At the DFT (PBEsol) level, Tl2MnCl2Br4 (I4/mmm) shows a unit-cell volume (18 atoms) of 483.8 Å³.

According to r2SCAN meta-GGA, Ti<sub>3</sub>HfSi<sub>4</sub> (Pm) has a volume of the conventional unit cell of 245.1 Å³, a number of formula units Z of 2 and a volume per atom of 15.32 Å³.

At the r2SCAN meta-GGA level, Nd8PoO3(AsO4)7F (P1) shows a volume of the unit cell of 648.5 Å³ and a number of formula units Z of 1.

At the DFT (PBEsol) level, MgCaH<sub>4</sub> (P4/mmm) shows a unit cell volume (Z = 1) of 63.97 Å³.

At the r2SCAN+rVV10 level, BaYbCdSb2 (Cmc21) shows a cell volume of 644.2 Å³ and a number of atoms in the cell of 20.

According to r2SCAN meta-GGA, Sn<sub>4</sub>AuNi (P4/mmm) has a volume of the conventional unit cell (Z = 1) of 136.3 Å³.

According to HSE06 hybrid DFT, ZrSnO4 (Cmmm) has a unit-cell volume (12 atoms) of 149.1 Å³.

According to DFT-LDA, Rb<sub>3</sub>PoF (Pm-3m) has a unit cell volume (Z = 1) of 155.1 Å³ and a volume per atom of 31.01 Å³.

According to r2SCAN+rVV10, InK<sub>3</sub>P<sub>2</sub> (Ibam) has a unit cell volume (24 atoms) of 739.0 Å³.

At the r2SCAN meta-GGA level, Ta<sub>12</sub>RuBi<sub>3</sub>O<sub>36</sub> (P1) shows a volume of the conventional unit cell (Z = 1) of 662.5 Å³.

According to SCAN, MgSnNi2 (Fm-3m) has a volume of the conventional unit cell (Z = 4) of 224.3 Å³ and a volume per atom of 14.02 Å³.

According to PET-OMAD-S (machine-learned potential), RbCl<sub>2</sub> (C2/m) has a unit cell volume (Z = 4) of 413.1 Å³.

According to r2SCAN meta-GGA, SnHf<sub>2</sub> (I4/mcm) has a cell volume of 263.8 Å³ and a number of formula units Z of 4.

According to r2SCAN meta-GGA, NbHf<sub>2</sub>TaGe<sub>4</sub> (Pmmm) has a volume of the conventional unit cell of 141.2 Å³, a number of formula units Z of 1 and a volume per atom of 17.65 Å³.

According to DFT (PBEsol), TiHf<sub>3</sub>O<sub>8</sub> (P4/mmm) has a unit cell volume of 122.6 Å³ and a number of formula units Z of 1.

According to HSEsol, Be<sub>3</sub>Cs<sub>4</sub>As<sub>2</sub>S<sub>2</sub> (Cccm) has a cell volume of 1202 Å³ and a number of atoms in the cell of 44.